First-principles data

compound  space group  functional  result
Ni9Ga2S2  I-4m2  r2SCAN  shortest Ni–S bond length 2.20 Å; first-neighbor distance r(Ni–Ni) 2.48 Å; shortest Ni–Ga bond length 2.50 Å
P42/mnm NiF2(100) on I41/amd TiO2(101)  -  r2SCAN+rVV10  work of separation 0.846 J/m2; d_min (film–substrate) 1.91 Å; interfacial dipole energy 0.439 eV
Ba3MnPu2O9  P-3m1  r2SCAN+U shifted to the HSE06 gap  calculated blueshift of the absorption onset from the bandgap 0.12 eV; photon energy hν at the 10 per micron onset of direct absorption 2.25 eV; optical absorption coefficient for vertical transitions at a wavelength of 589 nm 0.55 per μm; η_max of an ideal 0.5 μm thick solar cell (direct transitions only) 19.5 %
Li2CaNb2O7  Imm2  r2SCAN  volume per atom 11.7 Å^3/atom